With r2SCAN, we obtain for YMo5 (P21/m, no. 11) (remark: the magnetic order is undecided) a maximum local magnetic moment of 0.28 μB, a magnetization of 0.03 T, a Fermi-level spin polarization magnitude of 2 % and a lowest energy among non-FM spin configurations, referenced to FM of 1 meV per magnetic atom. Calculations on electrons in AlVO4 (I-4) with HSE06+SOC yield a (S²σ/τ)_max at T = 300 K of 20 ×10¹⁰ W/(m K² s), a (S²σ/τ)_max at T = 600 K of 26 ×10¹⁰ W/(m K² s) and a (S²σ/τ)_max at T = 900 K of 25 ×10¹⁰ W/(m K² s). With HSE06, we obtain for the (0001) surface of ZnRhF6 (R-3) (ending in Zn over 3 F, from the bulk band edges) a valence band maximum below the vacuum level of 10.97 eV. Calculations on HfTa2Pd9 (I4/mmm, no. 139) with r2SCAN yield a D(E_F) with spin-orbit interaction of 0.32 per eV per atom. With r2SCAN, we obtain for Tm(SeO3)F (P21/c, no. 14) a Tm 5d PDOS per atom integrated over occupied states of 1.1, a centroid of the occupied Tm 5d PDOS (E_VBM = 0) of -3.69 eV, a Se 4p PDOS per atom integrated over occupied states of 2.1, a centroid of the occupied Se 4p PDOS (E_VBM = 0) of -4.72 eV, an O 2p PDOS per atom integrated over occupied states of 4.9 and a centroid of the occupied O 2p PDOS (E_VBM = 0) of -2.63 eV. With r2SCAN+rVV10, we obtain for K2Cd2OSe2 (C2/m, no. 12) a hole effective mass along b of 0.39 m0, a hole eff. mass (17° from c) of 3.5 m0 and a m* of holes at 17° from the normal to (100) of 6.6 m0. With r2SCAN, we obtain for zinc-blende CdS (F-43m) a Debye average elastic wave velocity (v_m) of 2.11 km s⁻¹, a maximum speed of sound in any direction of 4.48 km s⁻¹, a min. single-crystal sound speed (all directions) of 1.40 km s⁻¹, a polycrystalline acoustic impedance of 19.8 MRayl and a Cahill's glass limit of the phonon thermal conductivity at 300 K of 0.49 W/(m·K). Calculations on Na6AuBr8 (I4/mmm, no. 139) with r2SCAN+rVV10 shifted to the HSE06 gap yield a calculated offset of the absorption onset above the band gap of 0.03 eV, a photon energy at which the direct absorption coefficient reaches 10 μm⁻¹ of 2.63 eV, an α_direct at λ = 589 nm of 5.5 per μm and a limiting efficiency of a 0.5-micrometre-thick solar cell based on the direct absorption spectrum of 17.7 %. Calculations on Ti2RhPdGa2 (P-6m2, no. 187) with r2SCAN yield a real part of the dielectric constant at a wavelength of 633 nm of -5.2 and an imaginary part of the dielectric function at 633 nm of 22. With r2SCAN, we obtain for SnTaV3O12 (R3c, no. 161) a V 3d PDOS per atom integrated over occupied states of 2.9, a centroid of the occupied V 3d PDOS (E_VBM = 0) of -3.16 eV, an O 2p PDOS per atom integrated over occupied states of 4.8 and a centroid of the occupied O 2p PDOS (E_VBM = 0) of -2.14 eV. With PET-OMAD-S (machine-learned potential), we obtain for In2Te (Cmcm, no. 63) (+1% (100) biaxial strain) (remark: without LO-TO splitting) a highest phonon wavenumber at q = 0 (without LO–TO splitting) of 114 1/cm. With HSE06, we obtain for the (111) surface plane of ZnIr2S4 (Fd-3m, no. 227) (outermost layer half a plane of Ir, subsurface Zn, from the bulk band edges) a surface electron affinity χ of 3.05 eV. Calculations on a neutral Vac_O center in ordered Sn0.5Ge0.5O2 (P-421m, no. 113) with HSE06 yield a total magnetic moment change ΔM upon vacancy formation of 0.00 μB. Calculations on TiCu6Al6 (Immm, no. 71) with r2SCAN yield a plasma frequency of 3.80 eV, a √⟨v_F²⟩ of 5.49 ×10⁵ m/s, a λ × ρ_0 of 20.1 ×10⁻¹⁶ Ω m², a lowest free-carrier plasma energy of 3.24 eV, a Drude plasma energy (maximum over directions) of 4.55 eV and a resistivity–mean free path product along the best axis of 14.1 ×10⁻¹⁶ Ω m². With r2SCAN, we obtain for the (110) surface of Gd3InN (Pm-3m) a surface energy per unit area of 1.24 J m-2. With r2SCAN+U+rVV10, we obtain for HgCrBr3 (R-3, no. 148) a T_Curie of 32 K, a mean-field ordering temperature of 83 K, a Weiss temperature of 83 K and a magnon energy bandwidth of 27 meV. With PET-OMAD-S (machine-learned potential), we obtain for V5Pd (P4/mmm) an average volume per atom of 13.2 Å3/atom. Calculations on CoPtNi2N (P4/mmm, no. 123) with M06-SX (remark: not the ground state; doubtful) yield a max. atomic spin moment m_s of 2.362 μB. Calculations on SrCaLa2Ir (P4/mmm, no. 123) with r2SCAN yield a modulus of rigidity (G) of 20.2 GPa, an E-modulus of 51.8 GPa, a lateral contraction ratio ν of 0.28, a crystal density of 5.22 g/cm³, a bulk modulus of 38.0 GPa and a universal elastic anisotropy (A_U) of 0.43. With PBEsol, we obtain for a neutral Vac_Ni center in Ti6NiPd (Pm-3, no. 200) a total magnetic moment change ΔM upon vacancy formation of 0.00 μB. Calculations on ordered Mg0.25Cd0.5Hg0.25Te (P3m1, no. 156) (P3m1 configuration, 30% heteroatomic pairs) with PBEsol yield a total energy with respect to the P3m1 configuration with 20% unlike-atom pairs of -0.481 meV atom⁻¹. With r2SCAN+rVV10 with HSE06 band edges, we obtain for a N_C center in C9H21P (P-1, no. 2) (Wyckoff position 2i (0.22, 0.33, 0.44), chemical potentials set by the decomposition products) an E_f(q = +1, E_F = E_VBM) of -0.19 eV, an E_f(q = 0, E_F = E_VBM) of 2.06 eV and an E_f(q = -1, E_F = E_VBM) of 5.05 eV. With PBEsol, we obtain for BaVMnP2 (F222, no. 22) (remark: not the ground state) a density of states N(E) averaged over approximately E_F ± 0.4 eV of 0.799 states/eV per atom, a spin polarisation in the vicinity of the Fermi level of 6.72 %, a max. atomic spin moment m_s of 1.851 μB and an energy difference ΔE with respect to the I-4m2 ordered configuration of 18.17 meV atom⁻¹. Calculations on BaAl2SiSe6 (P1, no. 1) (-1.2% (010) biaxial strain) with GW (G0W0 from HSE06) yield a calculated VBM–CBM gap of 3.86 eV. With r2SCAN+rVV10, we obtain for arsenic triselenide (010) [P21/c] grown on boron nitride (110) [F-43m] a work of separation (WoS) of 0.35 J m-2, a shortest interfacial contact distance of 2.91 Å and an interface dipole potential step ΔV of -0.26 eV. With r2SCAN+rVV10, we obtain for copper(110) [Fm-3m] grown on aluminum fluoride (01-12) [R-3c] (remark: this method failed a lab check: work of separation) a work of separation (WoS) of 0.42 J m-2. Calculations on FeIrRhGe (F-43m, no. 216) with HSE06 yield an average volume per atom of 13.6 Å3/atom. With r2SCAN+rVV10 with HSE06 band edges, we obtain for R-3c Al2O3(0001) on P63/mmc MoTe2(0001) an E_v(Al2O3) - E_v(MoTe2) of -1.89 eV and an E_c(Al2O3) - E_c(MoTe2) of 5.10 eV. With r2SCAN, we obtain for LaScGe2O7 (C2, no. 5) an ion-clamped dielectric constant of 3.57, an ionic dielectric constant of 8.86, an optical refractive index of 1.89, a n_max − n_min of 0.072, a R (below E_g) of 0.095 and an electronic contribution to the polarizability of 16.6 Å³ per formula unit. Calculations on a Mo_Li center in ferroelectric LiTaO3 (R3c, no. 161) (defect formation energy minimized over growth conditions) with r2SCAN with HSE06 band edges (remark: further charges may be stable) yield an E_f(q = -1, E_F = E_VBM) of 6.79 eV. Calculations on quadruple perovskite NaCu3Ru4O12 with r2SCAN yield a Cu local moment of -0.38 μB, a Ru local moment of 1.05 μB and an O local moment of 0.12 μB. Calculations on BaRuIrGe2 (I-4m2) with PBEsol+SOC yield a ρ_a(300 K) of 35 μΩ·cm and an electrical resistivity along the c axis at 300 K of 14 μΩ·cm.